{"compound": "monoclinic AgAs2", "space_group": "P21/c", "system": "conduction-band electrons", "method": "r2SCAN with spin–orbit coupling", "remark": "The undoped crystal's own electrons and holes change the coefficient by 10 μV/K or more up to 10¹⁸ per cm³ at 600 K and up to 10¹⁹ at 900 K, and the second set's often at heavier doping and lower temperature too. Those values hang on the gap, and on giving electrons and holes the same relaxation time. r2SCAN usually makes a gap too narrow. HSE06 gives these bands a gap of 0.95 eV", "highest power factor over relaxation time (with a coefficient of at least 100 microvolt per K, 300 K) [×10¹⁰ W/(m K² s)]": 20}
{"compound": "YZnF5", "space_group": "C2/c", "system": "holes", "method": "HSE06 with spin–orbit coupling", "highest power factor over relaxation time (300 K) [×10¹⁰ W/(m K² s)]": 19, "highest power factor over relaxation time (600 K) [×10¹⁰ W/(m K² s)]": 33, "highest power factor over relaxation time (900 K) [×10¹⁰ W/(m K² s)]": 40}
{"compound": "cubic AlIn7Sb8", "space_group": "F-43m", "system": "conduction-band electrons", "method": "r2SCAN with spin–orbit coupling", "remark": "The undoped crystal's own electrons and holes change the coefficient by 10 μV/K or more up to 10¹⁸ per cm³ at 600 K and up to 10¹⁸ at 900 K, and the second set's often at heavier doping and lower temperature too. Those values hang on the gap, and on giving electrons and holes the same relaxation time. r2SCAN usually makes a gap too narrow. HSE06 gives these bands a gap of 0.38 eV", "highest power factor over relaxation time (with a coefficient of at least 100 microvolt per K, 300 K) [×10¹⁰ W/(m K² s)]": 0.43}
{"compound": "hexagonal KAs4O6I", "space_group": "P6/mmm", "system": "holes", "method": "r2SCAN with spin–orbit coupling", "highest power factor over relaxation time (300 K) [×10¹⁰ W/(m K² s)]": 16, "highest power factor over relaxation time (600 K) [×10¹⁰ W/(m K² s)]": 31, "highest power factor over relaxation time (900 K) [×10¹⁰ W/(m K² s)]": 39}
{"compound": "monoclinic Ga7ScN8", "space_group": "Cm", "system": "conduction-band electrons", "method": "HSE06 with spin–orbit coupling", "highest power factor over relaxation time (300 K) [×10¹⁰ W/(m K² s)]": 1.9, "highest power factor over relaxation time (600 K) [×10¹⁰ W/(m K² s)]": 5.3, "highest power factor over relaxation time (900 K) [×10¹⁰ W/(m K² s)]": 9.5}
{"compound": "Pb2ZrTiO6", "space_group": "P4mm", "system": "electrons", "method": "r2SCAN with spin–orbit coupling", "highest power factor over relaxation time (300 K) [×10¹⁰ W/(m K² s)]": 12, "highest power factor over relaxation time (600 K) [×10¹⁰ W/(m K² s)]": 29, "highest power factor over relaxation time (900 K) [×10¹⁰ W/(m K² s)]": 43}
{"compound": "tetragonal Bi4Ni4ZrHf2", "space_group": "I-42m", "system": "conduction-band electrons", "method": "HSE06 with spin–orbit coupling", "highest power factor over relaxation time (with a coefficient of at least 100 microvolt per K, 300 K) [×10¹⁰ W/(m K² s)]": 10, "highest power factor over relaxation time (with a coefficient of at least 100 microvolt per K, 600 K) [×10¹⁰ W/(m K² s)]": 34}
{"compound": "Ca2MgO3", "space_group": "P-3m1", "system": "electrons", "method": "r2SCAN with spin–orbit coupling", "highest power factor over relaxation time (300 K) [×10¹⁰ W/(m K² s)]": 13, "highest power factor over relaxation time (600 K) [×10¹⁰ W/(m K² s)]": 34, "highest power factor over relaxation time (900 K) [×10¹⁰ W/(m K² s)]": 59}
{"compound": "orthorhombic BaB4O7 (barium tetraborate)", "space_group": "Pnma", "system": "holes", "method": "HSE06 with spin–orbit coupling", "highest power factor over relaxation time (300 K) [×10¹⁰ W/(m K² s)]": 14, "highest power factor over relaxation time (600 K) [×10¹⁰ W/(m K² s)]": 17, "highest power factor over relaxation time (900 K) [×10¹⁰ W/(m K² s)]": 18}
{"compound": "orthorhombic Ba3GeO4", "space_group": "Pmn21", "system": "conduction-band electrons", "method": "r2SCAN with spin–orbit coupling", "highest power factor over relaxation time (300 K) [×10¹⁰ W/(m K² s)]": 9.8, "highest power factor over relaxation time (600 K) [×10¹⁰ W/(m K² s)]": 24, "highest power factor over relaxation time (900 K) [×10¹⁰ W/(m K² s)]": 32}
{"compound": "monoclinic CuAlS2O8", "space_group": "C2/m", "system": "conduction-band electrons", "method": "HSE06 with spin–orbit coupling", "highest power factor over relaxation time (300 K) [×10¹⁰ W/(m K² s)]": 3.2, "highest power factor over relaxation time (600 K) [×10¹⁰ W/(m K² s)]": 8.9, "highest power factor over relaxation time (900 K) [×10¹⁰ W/(m K² s)]": 16}
{"compound": "triclinic SnAg2BaSeS3", "space_group": "P1", "system": "conduction-band electrons", "method": "HSE06 with spin–orbit coupling", "highest power factor over relaxation time (300 K) [×10¹⁰ W/(m K² s)]": 2.3, "highest power factor over relaxation time (600 K) [×10¹⁰ W/(m K² s)]": 6.1, "highest power factor over relaxation time (900 K) [×10¹⁰ W/(m K² s)]": 11}